Crystal; Space group; Case; Method; Result
CdIr2O4; Fd-3m; temperature: 300; Boltzmann equation in r2SCAN; "orientationally averaged κ_lat at 300 K from r2SCAN 26.2 W/(m·K); minimum over directions of the lattice thermal conductivity κl at 300 K from r2SCAN Boltzmann transport 26.22 W/(m·K); lattice thermal conductivity anisotropy ratio κ_max/κ_min at 300 K (BTE, r2SCAN) 1.00; average phonon broadening relative to mode frequency at 300 K from the BTE with the r2SCAN functional 0.49 %; Wigner coherence term as a fraction of the total lattice thermal conductivity at 300 K (r2SCAN, Boltzmann transport) 1.36 %"
D011 NiAl3; -; -; r²SCAN; "αV/3 at 300 K 11.3 ×10⁻⁶ K⁻¹; mean coefficient of linear thermal expansion from 300 to 1000 K 12.5 ×10⁻⁶ K⁻¹; αL (full QHA, 300 K) 11.9 ×10⁻⁶ K⁻¹; electronic contribution to the CTE 0.1 ×10⁻⁶ K⁻¹; Gruneisen constant at 300 K 1.62; (∂P/∂T)_V at 300 K 4.1 MPa/K"
RbSeO2F; P21/m; -; HSE; calculated direct band gap 4.888 eV
Pt2RhTe6; C2/m; -; r2SCAN+rVV10; DOS at EF with SOC 0.25 per eV per atom
RuIrNi4Al2C; P4/mmm; +2.4% uniaxial strain along [110]; PBEsol+DMFT; "maximum PM-phase persistent d-shell moment 0.135 Bohr magnetons; maximum short-time (τ = 0) d-shell moment 1.489 Bohr magnetons; quasiparticle mass renormalization 1.318"
Sc2Co2Sn; Immm; -; r²SCAN; "magnitude of the Co quadrupole coupling constant 27.8 MHz; Co NQR frequency ν_NQR (highest line) 5.73 MHz; EFG Vzz (Sn) 12.9 ×10²¹ V/m²; EFG asymmetry parameter η at the Sn site 0.90"
Mg3Si9B36C; R3m; -; r²SCAN; "nearest-neighbour B–C distance 1.62 Å; shortest B–B bond length 1.71 Å; nearest-neighbour Si–C distance 1.82 Å; nearest-neighbour Si–B distance 1.94 Å; shortest Si–Si bond length 2.35 Å; nearest-neighbour Mg–B distance 2.67 Å"
LaPdIn6; P4/mmm; -; r²SCAN; "La 5d partial density of states at the Fermi level per eV per La atom 0.41; La 4f partial density of states at the Fermi level per eV per La atom 0.19; Pd 4d partial density of states at the Fermi level per eV per Pd atom 0.12; In 5s partial density of states at the Fermi level per eV per In atom 0.069; In 5p partial density of states at the Fermi level per eV per In atom 0.20"
orthorhombic Ca2Ge; -; -; r²SCAN; "averaged Ca self-IFC 64 N/m; averaged Ge self-IFC 73 N/m"
Sc4AuSnO; Cmcm; -; r²SCAN; worst-axis ρ0λ 58.5 ×10⁻¹⁶ Ω m²
ordered ZnSe0.5S0.5; R3m; Se_S, in the growth that favours it most; r2SCAN with HSE06 band edges; formation energy (charge 0, Fermi level at VBM) -0.09 eV
V2WRu3; P4/mmm; -; r²SCAN; V-site μ_spin magnitude (incl. SOC) 0.24 Bohr magnetons
Sr3CaHf4O12; Pm; V_Hf, site 2c at 0.49 0.25 0.97; r2SCAN with HSE06 band edges; "(0/4-) defect level above the top of the valence band 1.77 eV; (0/4-) defect level below the bottom of the conduction band 4.13 eV"
CuAsP; P21/c; -; GGA-PBEsol; calculated min. direct gap 0.68 eV
SrAuO2; C2/m; -; HSE; calculated electronic band gap 3.06 eV
FeNbF6; Fm-3m; -; GGA-PBEsol; "density of states within about 0.2 eV of the Fermi energy 0.599 states/eV per atom; spin polarisation near the Fermi level -100 %; largest atomic spin magnetic moment 3.491 Bohr magnetons"